formula	space group	case	theory	Z(E_F) from r2SCAN-based G0W0	band narrowing at E_F from r2SCAN to G0W0 [%]	width of the occupied bands in r²SCAN-based single-shot GW [eV]
Sb3O5F4	C2/c	start: r²SCAN	G0W0 from r²SCAN	0.59	-7	1.55